orthorhombic yttrium manganite [Pnma] / r2SCAN+U / m*h,b: 1.9 m0 / m*h,a: 2.6 m0 / mh* along c: 4.4 m0
arsenic monosulfide (AsS) [C2/m] / r2SCAN+rVV10 / electric field gradient Vzz at As: -22.6 ×10²¹ V/m² / arsenic electric field gradient (EFG) asymmetry parameter: 0.47 / absolute value of the nuclear quadrupole coupling constant of arsenic: 170 MHz / frequency of the uppermost As NQR line: 88.1 MHz / electric field gradient Vzz at S: -20.5 ×10²¹ V/m² / sulfur electric field gradient (EFG) asymmetry parameter: 0.37
GaRh2Sc [Fm-3m] / DFT-r2SCAN / mean net atomic charge of Sc from Bader analysis: 1.57 e / mean net atomic charge of Rh from Bader analysis: -0.95 e / mean net atomic charge of Ga from Bader analysis: 0.33 e
AlSb2S4Br [C2/m] / DFT-HSE06 / calculated minimum direct band gap: 2.05 eV / calculated band-gap energy (incl. SOC): 1.90 eV / calculated min. direct gap (incl. SOC): 2.00 eV
Re3K2Se6 [C2/c] / DFT-r2SCAN / mean net atomic charge of K from Bader analysis: 0.82 e / mean net atomic charge of Re from Bader analysis: 0.75 e / mean net atomic charge of Se from Bader analysis: -0.65 e
Ga3Sr2Ba2 [C2/m] / DFT-r2SCAN / mean net atomic charge of Ba from Bader analysis: 0.98 e / mean net atomic charge of Sr from Bader analysis: 1.20 e / mean net atomic charge of Ga from Bader analysis: -1.46 e
NiVTe [P-3m1] / r2SCAN+rVV10 / logarithmic volume derivative of the magnetic moment: 1.65 / K: 39.5 GPa
Sn4Pd2Ni [C2/m] / DFT-r2SCAN / imaginary part of the interband dielectric function at 0.5 eV: 68 / imaginary part of the interband dielectric function at 0.75 eV: 59 / imaginary part of the interband dielectric function at 1 eV: 40 / imaginary part of the interband dielectric function at 1.25 eV: 32 / imaginary part of the interband dielectric function at 1.5 eV: 25 / imaginary part of the interband dielectric function at 2 eV: 24
NbSnGe2 [Pmc21] / PET-OMat-S (machine-learned potential) / heat of formation: 0.02 eV atom⁻¹
Pt2VMoSe8 [P2] / r2SCAN+rVV10 (remark: doubtful) / calculated band gap: 0.00 eV
Li2SrSnSe4 [I-42m] / rMS-RPBEl / heat of formation: -1.15 eV atom⁻¹
CmSbSe [P4/nmm] / r2SCAN+rVV10 / absolute local spin moment on curium including SOC: 6.63 Bohr magnetons